{"compound": "La₇GaNb₂₄O₇₂", "space_group": "Cm", "method": "DFT-r2SCAN", "total magnetic moment per formula unit [μB]": 0.00}
{"compound": "TbGeBi", "space_group": "Cmcm", "method": "DFT-r2SCAN", "remark": "other calculations of this phase find no net moment", "net moment [μB per formula unit]": 5.95}
{"compound": "MgCoGa", "space_group": "I4mm", "method": "DFT-r2SCAN", "magnetic moment [μB per formula unit]": 0.00}
{"compound": "TcCd₁₁As₂₄", "space_group": "C222", "method": "r2SCANh", "net magnetic moment [μB per formula unit]": 3.00}
{"compound": "Fe₈VO₄(PO₄)₇", "space_group": "P1", "method": "r2SCAN+U", "total spin moment [μB/formula unit]": 0.00}
{"compound": "Mg₉Bi₈", "space_group": "R3m", "method": "r2SCAN+rVV10", "net magnetic moment per formula unit [μB]": 0.00}
{"compound": "Ti₄Bi₂N", "space_group": "I4/mmm", "method": "DFT-r2SCAN", "net magnetic moment [μB per formula unit]": 0.00}
{"compound": "GdAuGa", "space_group": "Imm2", "method": "DFT-r2SCAN", "net magnetic moment per formula unit [μB]": 0.05}
{"compound": "Sc₃SiO", "space_group": "Pm3̄m", "method": "DFT-PBEsol", "total spin moment per formula unit [μB]": 0.00}
{"compound": "FePt8", "space_group": "I4/mmm", "method": "DFT-r2SCAN", "magnetic moment per formula unit [μB]": 5.78}
{"compound": "Pt5Al3", "space_group": "Pbam", "method": "DFT-r2SCAN", "total magnetic moment [μB per formula unit]": 0.00}
{"compound": "cubic CsMnF₃", "method": "DFT-PBE", "total spin moment [μB per formula unit]": 0.00}
{"compound": "CoNi₂In", "space_group": "P4/mmm", "method": "MS-B86bl", "remark": "another spin order may be lower", "total magnetic moment [μB/formula unit]": 2.48}
{"compound": "FePd3", "space_group": "P4/mmm", "method": "OFR2", "net moment [μB per formula unit]": 0.00}
{"compound": "Ni₃GaSn₂", "space_group": "P6/mmm", "method": "DFT-r2SCAN", "net moment per formula unit [μB]": 0.00}
{"compound": "LaAlGeH", "space_group": "P4/nmm", "method": "DFT-PBEsol", "total spin moment [μB/formula unit]": 0.00}
{"compound": "Fr₃KPt₂BiSb₃", "space_group": "P2₁/m", "method": "r2SCAN+rVV10", "total spin moment per formula unit [μB]": 0.00}
{"compound": "CaNiPt₄", "space_group": "P6̄m2", "method": "DFT-r2SCAN", "total spin moment [μB/formula unit]": 0.00}
{"compound": "BaPtPuO₆", "space_group": "P3̄1c", "method": "DFT-r2SCAN", "magnetic moment per formula unit [μB]": 2.00}
{"compound": "Ni₇Au₂", "space_group": "P3̄1m", "method": "DFT-PBEsol", "total spin moment per formula unit [μB]": 3.86}
{"compound": "PmTa₂₆C₂₇", "space_group": "P3̄m1", "method": "DFT-r2SCAN", "remark": "4f moments left out", "total spin moment per formula unit [μB]": 0.00}
{"compound": "Hf₄CoAuP₂", "space_group": "Pm", "method": "DFT-r2SCAN", "magnetic moment [μB/formula unit]": 0.00}
{"compound": "Pd₂PbBi", "space_group": "P6̄m2", "method": "DFT-r2SCAN", "net moment [μB/formula unit]": 0.00}
{"compound": "InVO2", "space_group": "C2/m", "method": "r2SCAN+U", "total magnetic moment [μB per formula unit]": 0.00}